In36GaBi35O [Cm, No. 8] by r²SCAN → cell volume V 4574 Å³, number of formula units Z 2
Sc3B2N5 [I4/mmm] by PET-OMAD-S (machine-learned potential) → cell volume V 197.6 Å³, number of formula units Z 2, volume per atom 9.882 Å³
VW3Se7Te [P3m1, No. 156] by HSE06+D3(BJ) → cell volume V 232.5 Å³, number of formula units Z 1
BeAl2S4 [P-42m, No. 111] by r²SCAN → cell volume V 132.7 Å³, number of formula units Z 1